Calculated properties

Q: What does r2SCAN meta-GGA give for Eu<sub>6</sub>PoO<sub>12</sub> (R-3)?
A: The nearest neighbours (Po–O) is 2.06 Å and the nearest neighbours (Eu–O) is 2.24 Å.

Task: estimate the r2SCAN meta-GGA result for HfRhCa<sub>2</sub>O<sub>6</sub> (P2<sub>1</sub>/c).
Answer: nearest neighbours (Rh–O) 1.98 Å, nearest neighbours (Hf–O) 2.05 Å and nearest neighbours (Ca–O) 2.35 Å

Task: estimate the r2SCAN meta-GGA result for AuGeP (C2).
Answer: nearest neighbours (P–P) 2.22 Å, nearest neighbours (Ge–P) 2.36 Å and nearest neighbours (Au–P) 2.42 Å

Task: estimate the r²SCAN+rVV10 result for Au<sub>2</sub>BaGeSe<sub>3</sub>S (P1).
Answer: nearest neighbours (Ge–S) 2.25 Å, nearest neighbours (Au–S) 2.33 Å, nearest neighbours (Ge–Se) 2.38 Å, nearest neighbours (Au–Se) 2.44 Å and nearest neighbours (Ba–S) 3.32 Å